At the r2SCAN+rVV10 level, LiMg3Pt2 (Pn-3m) shows a net magnetic moment of 0.00 μB/formula unit.

At the r2SCAN level, lanthanum scandium oxide (La₃ScO₆) (R-3, no. 148) shows a magnetic moment of 0.00 μB per formula unit.

At the r2SCAN level, HfSiS (P4/nmm, no. 129) shows a total magnetization per formula unit of 0.00 μ_B.

At the r2SCAN+rVV10 level, indium bismuth telluride (In₂BiTe) (R-3m, no. 166) shows a total magnetic moment of 0.00 μB per formula unit.